Simulation summary

LiAu2Bi (Cmcm)
functional: r²SCAN
heat of formation: -0.27 eV atom⁻¹

CaFe2TeF4 (#166)
functional: r2SCAN+U
heat of formation: -2.41 eV atom⁻¹

LaSc(BO3)2 (P-31c)
functional: PBE
heat of formation: -3.04 eV atom⁻¹

GaIn2BP4 (#6)
functional: PBE
heat of formation: -0.07 eV atom⁻¹